Within r²SCAN+rVV10 with HSE06 band edges, the GaS monolayer/graphite interface (remark: this method failed a lab check: a barrier's change between two contacts, against spectra) is found to have an n-type SBH of 1.00 eV and a p-type SBH of 2.27 eV.
the SiGe(100)–OsO2 interface was studied in r²SCAN with HSE06 band edges (remark: this method failed its lab check), where its n-type SBH equals 0.74 eV and its p-type SBH equals 0.29 eV.
Within r²SCAN with HSE06 band edges, ErSi on Ge(111) (remark: 4f levels left out) is found to have an n-type SBH of 0.49 eV and a p-type SBH of 0.16 eV.
Within r²SCAN+rVV10 with HSE06 band edges, cubic NdSe(100) on a cubic GaSb(110) substrate (remark: this method failed a lab check: a barrier's change between two metals on one substrate; 4f levels left out) is found to have an n-type SBH of 0.781 eV and a p-type SBH of -0.166 eV.
cubic HfMo2(110) on an orthorhombic YScO3(100) substrate was studied in r²SCAN+rVV10 with HSE06 band edges (remark: this method failed a lab check: a barrier's change between two metals on one substrate), where its n-type SBH equals 1.97 eV and its p-type SBH equals 4.34 eV.
Within r²SCAN with HSE06 band edges, the AlGaAs2(001)–VNi2Ga interface (remark: this method failed its lab check) is found to have an n-type SBH of 0.73 eV and a p-type SBH of 1.01 eV.
Rh(001) on LiF(110) (rock salt structure) was studied in r²SCAN+rVV10 with HSE06 band edges, where its n-type SBH equals 6.18 eV.
Within r²SCAN+rVV10 with HSE06 band edges, cubic Co2MnSi(211) on an orthorhombic InSbS3(001) substrate (remark: this method failed a lab check: a barrier's change between two metals on one substrate) is found to have an n-type SBH of 1.83 eV and a p-type SBH of 0.317 eV.
tetragonal Hf5Te4(110) on a monoclinic GdTaO4(001) substrate was studied in r²SCAN+rVV10 with HSE06 band edges (remark: this method failed a lab check: a barrier's change between two metals on one substrate; 4f levels left out), where its n-type SBH equals 0.47 eV and its p-type SBH equals 5.13 eV.
cubic Pt(110) on a cubic TlBr(110) substrate was studied in r²SCAN+rVV10 with HSE06 band edges (remark: this method failed a lab check: a barrier's change between two metals on one substrate), where its n-type SBH equals 0.719 eV and its p-type SBH equals 1.13 eV.
tetragonal Ta5Si3(110) on a cubic RbCaF3(110) substrate was studied in r²SCAN+rVV10 with HSE06 band edges (remark: this method failed a lab check: a barrier's change between two metals on one substrate), where its n-type SBH equals 1.86 eV and its p-type SBH equals 6.86 eV.
cubic PrCd(100) on a hexagonal AlN(10-10) substrate, fit 4 was studied in r²SCAN+rVV10 with HSE06 band edges (remark: this method failed a lab check: a barrier's change between two metals on one substrate; 4f levels left out), where its n-type SBH equals 2.35 eV and its p-type SBH equals 3.29 eV.
Within r²SCAN+rVV10 with HSE06 band edges, tetragonal SrGa4(112) on a trigonal HfSe2(0001) substrate (remark: this method failed a lab check: a barrier's change between two metals on one substrate) is found to have an n-type SBH of 0.18 eV and a p-type SBH of 0.82 eV.
Within r²SCAN with HSE06 band edges, the Ge(100)–Os interface is found to have an n-type SBH of 0.59 eV and a p-type SBH of 0.06 eV. Experimentally, Os on Ge has a Schottky barrier for electrons of 0.4 eV (300 K, n-type, highest reported value).
the InP(100)–TiCr2 interface was studied in r²SCAN with HSE06 band edges (remark: this method failed its lab check), where its n-type SBH equals 0.32 eV and its p-type SBH equals 1.01 eV.
Within r²SCAN+rVV10 with HSE06 band edges, Pt3Sn(111) on a Ta2O5(110) (B-type pentoxide structure) substrate is found to have an n-type SBH of 2.22 eV.
tetragonal Ti5Se4(100) on a cubic BeS(110) substrate was studied in r²SCAN+rVV10 with HSE06 band edges (remark: this method failed a lab check: a barrier's change between two metals on one substrate), where its n-type SBH equals 0.560 eV and its p-type SBH equals 3.52 eV.
orthorhombic Ti2Se(100) on a cubic KI(100) substrate was studied in r²SCAN+rVV10 with HSE06 band edges (remark: this method failed a lab check: a barrier's change between two metals on one substrate), where its n-type SBH equals 0.67 eV and its p-type SBH equals 4.04 eV.
Within r²SCAN+rVV10 with HSE06 band edges, C2/m Sr2Ru3O10(100) on Cm AlGa3N4(010) [wurtzite (11-20)] (remark: this method failed a lab check: a barrier's change between two metals on one substrate) is found to have an n-type SBH of 2.72 eV and a p-type SBH of 1.01 eV.
Within r²SCAN+rVV10 with HSE06 band edges, the SnSe monolayer/Pt(110) interface (remark: the sheet didn't stay whole; this method failed a lab check: a barrier's change between two contacts, against spectra) is found to have an n-type SBH of 0.684 eV and a p-type SBH of 0.861 eV.
Within r²SCAN with HSE06 band edges, the F-terminated diamond(110)–Ga interface (remark: this method failed its lab check) is found to have an n-type SBH of 0.75 eV and a p-type SBH of 4.54 eV.
tetragonal IrO2(100) on a cubic ZnAl2O4(110) substrate was studied in r²SCAN+rVV10 with HSE06 band edges (remark: this method failed a lab check: a barrier's change between two metals on one substrate), where its n-type SBH equals 3.87 eV and its p-type SBH equals 2.17 eV.
hexagonal Ti(0001) on a cubic SrS(100) substrate, fit 2 was studied in r²SCAN+rVV10 with HSE06 band edges (remark: this method failed a lab check: a barrier's change between two metals on one substrate), where its n-type SBH equals 0.0587 eV and its p-type SBH equals 3.36 eV.
Within r²SCAN+rVV10 with HSE06 band edges, Ni(111) on a Ti-terminated PbTiO3(100) (tetragonal perovskite structure) substrate is found to have an n-type SBH of 0.95 eV.
P42/mnm RuO2(100) on Fm-3m BaF2(111), fit 3 was studied in r²SCAN+rVV10 with HSE06 band edges (remark: this method failed a lab check: a barrier's change between two metals on one substrate), where its n-type SBH equals 3.77 eV and its p-type SBH equals 5.07 eV.
Within r²SCAN+rVV10 with HSE06 band edges, cubic Pb(110) on a cubic TiPtGe(110) substrate (remark: this method failed a lab check: a barrier's change between two metals on one substrate) is found to have an n-type SBH of 0.88 eV and a p-type SBH of 0.62 eV.
cubic Cu(110) on a cubic TiCoSb(110) substrate was studied in r²SCAN+rVV10 with HSE06 band edges (remark: this method failed a lab check: a barrier's change between two metals on one substrate), where its n-type SBH equals 0.66 eV and its p-type SBH equals 0.74 eV.
Within r²SCAN+rVV10 with HSE06 band edges, Sb(0001) on an YOF(0001) (rhombohedral oxyfluoride structure) substrate is found to have an n-type SBH of 3.34 eV.
Within r²SCAN with hybrid band edges, amorphous Ba0.6Ta0.4O1.6 on monolayer MoSe2 (remark: a learned potential made the glass; this method failed its lab check) is found to have a conduction band discontinuity (Ba0.6Ta0.4O1.6 relative to MoSe2) of 3.203 eV and a valence band discontinuity (hole barrier) of 0.907 eV.
Within r²SCAN with HSE06 band edges, the β-Ga2O3(100)–Mo2N interface (remark: this method failed its lab check) is found to have an n-type SBH of 0.02 eV and a p-type SBH of 4.16 eV.
cubic Pd3Sn(111) on a hexagonal MoTe2(0001) substrate was studied in r²SCAN+rVV10 with HSE06 band edges (remark: this method failed a lab check: a barrier's change between two metals on one substrate), where its n-type SBH equals 0.369 eV and its p-type SBH equals 0.840 eV.
R-3m PtCoO2(0001) on Pnma Ba3GeO(010) was studied in r²SCAN+rVV10 with HSE06 band edges (remark: this method failed a lab check: a barrier's change between two metals on one substrate), where its n-type SBH equals 0.98 eV and its p-type SBH equals -0.40 eV.